PBEsol run on RhCuAl6 (space group P-6m2) finished: volume of the conventional unit cell = 121.6 Å³, number of formula units Z = 1, volume per atom = 15.21 Å³
r2SCAN run on MnGaO3 (space group Pmma) finished: cell volume = 110.1 Å³, number of formula units Z = 2
r2SCAN run on ZrPtAu2 (space group Pmmn) finished: unit cell volume = 140.6 Å³, number of formula units Z = 2
MACE-MPA-0 (machine-learned potential) run on CuInAl2Ga2O8 (space group Imm2) finished: volume of the unit cell = 301.6 Å³, number of atoms in the cell = 28, volume per atom = 10.77 Å³
r²SCAN-L run on Cu2NiPt (space group P4/mmm) finished: unit cell volume (4 atoms) = 50.15 Å³, volume per atom = 12.54 Å³
MACE-MPA-0+D3(BJ) (machine-learned potential) run on WMoS4 (space group C2/m) finished: conventional cell volume (24 atoms) = 431.2 Å³
r²SCAN+rVV10 run on SrSbH (space group P21/m) finished: unit cell volume = 153.6 Å³, number of formula units Z = 2
WC run on delafossite AgInO2 finished: volume of the conventional unit cell (hexagonal axes, 12 atoms) = 175.4 Å³
MACE-MPA-0 (machine-learned potential) run on ZnGa2O4 spinel finished: volume of the unit cell (56 atoms) = 605.6 Å³, volume per atom = 10.81 Å³
r2SCAN run on NiAl3SiN5 (space group P-421m) finished: cell volume = 401.6 Å³, number of atoms in the cell = 40, volume per atom = 10.04 Å³
r²SCAN+SOC run on Zr5Zn (space group P-62m) finished: volume of the unit cell = 130.9 Å³, number of atoms in the cell = 6
r²SCAN+D3(BJ) run on CaRh2GaGe (space group I4mm) finished: volume of the conventional unit cell = 176.7 Å³, number of formula units Z = 2
r2SCAN run on CsCuSiS4 (space group I4/mcm) finished: conventional cell volume = 889.0 Å³, number of atoms in the cell = 28
HISS run on Pd5Cu (space group P4/mmm) finished: unit-cell volume = 87.05 Å³, number of atoms in the cell = 6
MACE-MPA-0 (machine-learned potential) run on Na2ZnSiO4 (space group C2221) finished: conventional cell volume = 426.8 Å³, number of atoms in the cell = 32
r2SCAN run on Sr2CaBi2Cu2O8 (space group I4/mmm) finished: conventional cell volume = 432.6 Å³, number of formula units Z = 2, volume per atom = 14.42 Å³